According to HSEsol, cubic Lu2MgS4 (space group Fd-3m, No. 227) has a unit-cell volume of 1292 Å³ and a number of formula units Z of 8. According to PET-OMat-S (machine-learned potential), orthorhombic FeB2 (iron diboride) (space group Pmmn, No. 59) has a unit-cell volume of 45.54 Å³ and a number of atoms in the cell of 6. At the HSE06 level, tetragonal Al2SiS (space group I-42d, No. 122) shows a volume of the unit cell of 346.1 Å³, a number of atoms in the cell of 16 and a volume per atom of 21.63 Å³. At the PBEsol level, CaMg2Al6C6 (space group P-31m) shows a volume of the conventional unit cell of 179.3 Å³ and a number of atoms in the cell of 15. According to r2SCAN, Li2MoAl (space group P4/nmm) has a unit cell volume (Z = 2) of 138.6 Å³ and a volume per atom of 17.33 Å³. According to SevenNet-0 (machine-learned potential), PuOF (space group P4/nmm) has a cell volume V of 90.78 Å³ and a number of atoms in the cell of 6. According to r2SCAN, orthorhombic WAlO4 (space group Pmmm, No. 47) has a unit-cell volume of 122.9 Å³ and a number of atoms in the cell of 12. At the r²SCAN+rVV10 level, monoclinic Bi3SbSe3 (space group P2_1/m, No. 11) shows a unit cell volume (14 atoms) of 447.9 Å³. According to r²SCAN+U, namansilite (NaMnSi2O6) has a volume of the conventional unit cell (Z = 4) of 425.6 Å³. At the WC level, cubic MgZrCu4 (space group F-43m, No. 216) shows a unit cell volume (Z = 4) of 341.4 Å³. At the PBEsol level, Cu6AlGa (space group Pmm2) shows a volume of the conventional unit cell (8 atoms) of 96.12 Å³ and a volume per atom of 12.01 Å³. At the rev-vdW-DF2 level, trigonal AlSiS3 (space group P-31m, No. 162) shows a cell volume of 194.7 Å³ and a number of formula units Z of 2. At the HSE06 level, monoclinic Lu2Pt2Al (space group C2/m, No. 12) shows a cell volume V of 199.9 Å³ and a number of formula units Z of 2. According to r²SCAN+SOC, V3NbN4 (space group I4/mmm) has a volume of the conventional unit cell of 147.6 Å³ and a number of formula units Z of 2. According to LAK, tetragonal Y2HfIr3 (space group P4/mmm, No. 123) has a volume of the unit cell (Z = 1) of 118.2 Å³. According to HSE06, Be4SeS3 (space group P-43m) has a unit cell volume (8 atoms) of 119.6 Å³ and a volume per atom of 14.95 Å³. At the r2SCAN level, TaAl2 (space group I41/amd) shows a unit cell volume (24 atoms) of 382.3 Å³. At the CHGNet 0.3.0+D3(BJ) (machine-learned potential) level, alpha-zirconium nitride chloride (space group Pmmn, No. 59) shows a volume of the unit cell (Z = 2) of 119.0 Å³. According to PET-MAD-S 1.6 (machine-learned potential), trigonal Cd2PCl (space group P3m1, No. 156) has a volume of the conventional unit cell (4 atoms) of 111.2 Å³. At the r²SCAN+rVV10 level, La5SbAs4 (space group P4/nmm) shows a volume of the unit cell of 610.6 Å³, a number of atoms in the cell of 20 and a volume per atom of 30.53 Å³. According to r2SCAN, tetragonal Nb2MoCo (space group P4/mmm, No. 123) has a volume of the conventional unit cell of 62.80 Å³, a number of atoms in the cell of 4 and a volume per atom of 15.70 Å³. At the r2SCAN level, koutekite (Cu5As2) shows a volume of the unit cell of 376.0 Å³, a number of atoms in the cell of 28 and a volume per atom of 13.43 Å³. At the BEEF-vdW level, rhombohedral Ga3C (space group R-3m, No. 166) shows a cell volume (hexagonal axes, 12 atoms) of 183.1 Å³ and a volume per atom of 15.26 Å³. According to PET-OMat-S (machine-learned potential), tetragonal VWO5 (space group P4/n, No. 85) has a unit-cell volume of 211.0 Å³ and a number of atoms in the cell of 14. At the r2SCAN level, cubic Ni3TiTe4 (space group P-43m, No. 215) shows a volume of the conventional unit cell of 187.0 Å³, a number of formula units Z of 1 and a volume per atom of 23.38 Å³. At the r²SCAN+rVV10 level, monoclinic AgCuSnTe3 (space group P2_1/m, No. 11) shows a unit cell volume (Z = 2) of 312.5 Å³. At the SevenNet-l3i5 (machine-learned potential) level, orthorhombic CaZn3O4 (space group Amm2, No. 38) shows a unit-cell volume (Z = 2) of 228.3 Å³. At the vdW-DF2 level, beta-MoNi4 shows a conventional cell volume (Z = 2) of 125.7 Å³. According to r2SCAN, tetragonal Nb2Si (space group I4/mcm, No. 140) has a unit cell volume of 195.6 Å³ and a number of formula units Z of 4. According to PBEsol, rhombohedral KRuO3 (space group R-3, No. 148) has a unit cell volume (hexagonal axes, Z = 6) of 429.9 Å³. According to r²SCAN+U, rhombohedral CuNi2CrO6 (space group R-3m, No. 166) has a cell volume V (hexagonal axes) of 308.4 Å³ and a number of formula units Z of 3. According to r2SCAN, YMgTl (space group P-62m) has a cell volume V (9 atoms) of 227.4 Å³ and a volume per atom of 25.27 Å³.